First-principles data

We ran DFT-HSE06 on Sb3AsO6 (space group P21, #4) and found that its volume of the unit cell is 412.2 Å³, its number of formula units Z is 2 and its volume per atom is 20.61 Å³. We ran DFT-r2SCAN on Cu3Si (space group Pmmn, #59) and found that its volume of the unit cell (8 atoms) is 93.27 Å³.